Simulation summary

Y3Mg3Ir2Zn [P-62m] was studied in DFT-r2SCAN, where its unscreened Drude plasma frequency ħω_p equals 3.59 eV, its lowest of the three principal unscreened plasma energies equals 2.78 eV, its lowest plasmon energy equals 13.49 eV, its LSPR quality factor −ε′/ε″ (λ = 633 nm) equals 0.38, its total solar absorptance of an opaque surface equals 36 % and its daylight transmission at 10 nm thickness equals 23 %.
Within DFT-r2SCAN, intermetallic FeRuRh2 [#123] is found to have an unscreened Drude plasma frequency ħω_p of 5.14 eV, a lowest of the three principal unscreened plasma energies of 2.86 eV, a lowest plasmon energy of 9.17 eV, a LSPR quality factor −ε′/ε″ (λ = 633 nm) of 0.58, a total solar absorptance of an opaque surface of 24 % and a daylight transmission at 10 nm thickness of 8 %.
Within DFT-r2SCAN, Sc2Ir5B4 [Fmmm] is found to have an unscreened Drude plasma frequency ħω_p of 3.40 eV, a lowest of the three principal unscreened plasma energies of 2.99 eV, a lowest plasmon energy of 16.14 eV, a total solar absorptance of an opaque surface of 50 %, a daylight transmission at 10 nm thickness of 20 % and a width of the hyperbolic region of 0.00 eV.
Within DFT-r2SCAN, intermetallic SrAgAuSn2 [#119] is found to have an unscreened Drude plasma frequency ħω_p of 5.48 eV, a lowest of the three principal unscreened plasma energies of 4.94 eV, a lowest plasmon energy of 11.67 eV, a total solar absorptance of an opaque surface of 44 %, a daylight transmission at 10 nm thickness of 29 % and a width of the hyperbolic region of 0.00 eV.
ordered ScSb0.8As0.2 [#139] was studied in DFT-r2SCAN, where its unscreened Drude plasma frequency ħω_p equals 2.28 eV, its lowest plasmon energy equals 15.88 eV, its total solar absorptance of an opaque surface equals 56 %, its daylight transmission at 10 nm thickness equals 29 %, its width of the hyperbolic region equals 0.00 eV and its interband ε_2 averaged over 800–2500 nm equals 11.
MgZr3N4 (magnesium zirconium nitride) [#139] was studied in DFT-r2SCAN, where its unscreened Drude plasma frequency ħω_p equals 5.87 eV, its lowest of the three principal unscreened plasma energies equals 4.16 eV, its lowest plasmon energy equals 2.44 eV, its transparency window width above the plasmon energy equals 0.23 eV, its LSPR quality factor −ε′/ε″ (λ = 633 nm) equals 0.79 and its total solar absorptance of an opaque surface equals 38 %.
Within DFT-r2SCAN, BaRuIn2Ga [P4/mmm] is found to have an unscreened Drude plasma frequency ħω_p of 2.83 eV, a lowest of the three principal unscreened plasma energies of 2.62 eV, a lowest plasmon energy of 11.58 eV, an interband absorption onset energy of 0.56 eV, a total solar absorptance of an opaque surface of 57 % and a daylight transmission at 10 nm thickness of 25 %.
Y3PtIn5 [P-62m] was studied in DFT-r2SCAN, where its unscreened Drude plasma frequency ħω_p equals 2.41 eV, its lowest of the three principal unscreened plasma energies equals 2.18 eV, its lowest plasmon energy equals 12.82 eV, its total solar absorptance of an opaque surface equals 47 %, its daylight transmission at 10 nm thickness equals 22 % and its width of the hyperbolic region equals 0.00 eV.
Within DFT-r2SCAN, intermetallic Ca3Pt2 [#164] is found to have an unscreened Drude plasma frequency ħω_p of 3.16 eV, a lowest of the three principal unscreened plasma energies of 3.03 eV, a lowest plasmon energy of 10.16 eV, a LSPR quality factor −ε′/ε″ (λ = 633 nm) of 0.15, a total solar absorptance of an opaque surface of 46 % and a daylight transmission at 10 nm thickness of 45 %.
intermetallic Ta2RhPd [#139] was studied in DFT-r2SCAN, where its unscreened Drude plasma frequency ħω_p equals 6.69 eV, its lowest of the three principal unscreened plasma energies equals 6.59 eV, its lowest plasmon energy equals 14.44 eV, its LSPR quality factor −ε′/ε″ (λ = 633 nm) equals 0.27, its total solar absorptance of an opaque surface equals 35 % and its daylight transmission at 10 nm thickness equals 17 %.
Within DFT-r2SCAN, intermetallic Ba5Au2Zn5 [#12] is found to have an unscreened Drude plasma frequency ħω_p of 2.84 eV, a lowest of the three principal unscreened plasma energies of 2.43 eV, a lowest plasmon energy of 7.48 eV, a LSPR quality factor −ε′/ε″ (λ = 633 nm) of 0.55, a total solar absorptance of an opaque surface of 37 % and a daylight transmission at 10 nm thickness of 40 %.
Within DFT-r2SCAN, RhPdGe (rhodium palladium germanide) [#216] is found to have an unscreened Drude plasma frequency ħω_p of 5.89 eV, a lowest plasmon energy of 13.87 eV, a LSPR quality factor −ε′/ε″ (λ = 633 nm) of 0.15, a total solar absorptance of an opaque surface of 42 %, a daylight transmission at 10 nm thickness of 30 % and an interband ε_2 averaged over 800–2500 nm of 16.
PdPtSb4 (palladium platinum antimonide) [#14] was studied in DFT-r2SCAN, where its unscreened Drude plasma frequency ħω_p equals 2.19 eV, its lowest of the three principal unscreened plasma energies equals 2.11 eV, its lowest plasmon energy equals 16.69 eV, its total solar absorptance of an opaque surface equals 42 %, its daylight transmission at 10 nm thickness equals 12 % and its width of the hyperbolic region equals 0.00 eV.
D022 TaAl3 [#139] was studied in DFT-r2SCAN, where its unscreened Drude plasma frequency ħω_p equals 1.98 eV, its lowest plasmon energy equals 18.08 eV, its total solar absorptance of an opaque surface equals 48 %, its daylight transmission at 10 nm thickness equals 15 %, its width of the hyperbolic region equals 0.00 eV and its interband ε_2 averaged over 800–2500 nm equals 12.
Within DFT-r2SCAN, TiTaP2 (titanium tantalum phosphide) [#164] is found to have an unscreened Drude plasma frequency ħω_p of 4.26 eV, a lowest of the three principal unscreened plasma energies of 4.07 eV, a lowest plasmon energy of 20.75 eV, a total solar absorptance of an opaque surface of 44 %, a daylight transmission at 10 nm thickness of 24 % and a width of the hyperbolic region of 0.00 eV.
Ca2ZnGe3 (calcium zinc germanide) [#25] was studied in DFT-r2SCAN, where its unscreened Drude plasma frequency ħω_p equals 4.15 eV, its lowest of the three principal unscreened plasma energies equals 2.93 eV, its lowest plasmon energy equals 13.57 eV, its total solar absorptance of an opaque surface equals 51 %, its daylight transmission at 10 nm thickness equals 28 % and its width of the hyperbolic region equals 0.00 eV.
Within DFT-r2SCAN, Ba2Pt6GaP (barium platinum gallium phosphide) [#166] is found to have an unscreened Drude plasma frequency ħω_p of 2.15 eV, a lowest of the three principal unscreened plasma energies of 1.18 eV, a lowest plasmon energy of 11.36 eV, a total solar absorptance of an opaque surface of 48 %, a daylight transmission at 10 nm thickness of 25 % and a width of the hyperbolic region of 0.00 eV.
Within DFT-r2SCAN, Yb [P63/mmc] is found to have an unscreened Drude plasma frequency ħω_p of 2.47 eV, a lowest of the three principal unscreened plasma energies of 2.38 eV, a lowest plasmon energy of 6.95 eV, a LSPR quality factor −ε′/ε″ (λ = 633 nm) of 0.22, a total solar absorptance of an opaque surface of 40 % and a daylight transmission at 10 nm thickness of 28 %.
Within DFT-r2SCAN, intermetallic La2Rh2In3 [#12] is found to have an unscreened Drude plasma frequency ħω_p of 3.47 eV, a lowest of the three principal unscreened plasma energies of 2.96 eV, a lowest plasmon energy of 12.08 eV, a total solar absorptance of an opaque surface of 44 %, a daylight transmission at 10 nm thickness of 23 % and a width of the hyperbolic region of 0.00 eV.
intermetallic Ti2WFe [#123] was studied in DFT-r2SCAN, where its unscreened Drude plasma frequency ħω_p equals 4.91 eV, its lowest of the three principal unscreened plasma energies equals 2.81 eV, its lowest plasmon energy equals 14.53 eV, its LSPR quality factor −ε′/ε″ (λ = 633 nm) equals 0.07, its total solar absorptance of an opaque surface equals 37 % and its daylight transmission at 10 nm thickness equals 24 %.
Within DFT-r2SCAN, HfCoRh2 [P4/mmm] is found to have an unscreened Drude plasma frequency ħω_p of 4.93 eV, a lowest of the three principal unscreened plasma energies of 4.88 eV, a lowest plasmon energy of 10.20 eV, a total solar absorptance of an opaque surface of 45 %, a daylight transmission at 10 nm thickness of 17 % and a width of the hyperbolic region of 0.00 eV.
intermetallic HfTa3V8 [#156] was studied in DFT-r2SCAN, where its unscreened Drude plasma frequency ħω_p equals 2.51 eV, its lowest of the three principal unscreened plasma energies equals 2.39 eV, its lowest plasmon energy equals 9.75 eV, its total solar absorptance of an opaque surface equals 37 %, its daylight transmission at 10 nm thickness equals 11 % and its width of the hyperbolic region equals 0.00 eV.
Within DFT-r2SCAN, intermetallic TiNbMo [#107] is found to have an unscreened Drude plasma frequency ħω_p of 5.30 eV, a lowest of the three principal unscreened plasma energies of 3.77 eV, a lowest plasmon energy of 10.92 eV, a LSPR quality factor −ε′/ε″ (λ = 633 nm) of 0.02, a total solar absorptance of an opaque surface of 35 % and a daylight transmission at 10 nm thickness of 15 %.
Within DFT-r2SCAN, intermetallic Cu2Al [#139] is found to have an unscreened Drude plasma frequency ħω_p of 7.78 eV, a lowest of the three principal unscreened plasma energies of 6.48 eV, a lowest plasmon energy of 15.99 eV, a LSPR quality factor −ε′/ε″ (λ = 633 nm) of 0.85, a total solar absorptance of an opaque surface of 28 % and a daylight transmission at 10 nm thickness of 39 %.